Simulation summary

With r2SCAN, we obtain for a neutral arsenic-on-indium antisite defect (AsIn) (next to 1 As and 3 P) in AsIn2P in Pca21, orthorhombic (cell size N_atoms = 32) an average outward displacement of the defect's nearest neighbors of -0.088 Å and a maximum atomic displacement in the host lattice of 0.374 Å.

Calculations on a neutral Se vacancy (site 2 of 3) in TaWSe3Te in Imm2 (24-atom cell) with r2SCAN+rVV10 yield an average outward displacement of the defect's nearest neighbors of -0.127 Å and a maximum atomic displacement in the host lattice of 0.174 Å.

Calculations on a neutral tellurium vacancy (VTe) (site 5 of 5) in Cd3STe5Zn3 in P1, triclinic (cell size N_atoms = 24) with r2SCAN yield an average outward displacement of the defect's nearest neighbors of -0.078 Å and a maximum atomic displacement in the host lattice of 0.855 Å.

With r2SCAN, we obtain for a neutral S vacancy (next to 4 Mg) in MgCdS2 in R3m (32-atom cell) an average outward displacement of the defect's nearest neighbors of -0.140 Å and a maximum atomic displacement in the host lattice of 0.255 Å.

Calculations on a neutral silicon vacancy (Vac_Si) (next to 2 Ge, 2 Mo and 2 V) in Ge5Mo3Si3V in Pm, monoclinic (cell size N_atoms = 24) with r2SCAN yield an average outward displacement of the defect's nearest neighbors of 0.038 Å and a maximum atomic displacement in the host lattice of 0.131 Å.

With r2SCAN, we obtain for a neutral Ag vacancy (site 2 of 3) in Ag5Al in Cmmm (36-atom cell) an average outward displacement of the defect's nearest neighbors of -0.041 Å and a maximum atomic displacement in the host lattice of 0.177 Å.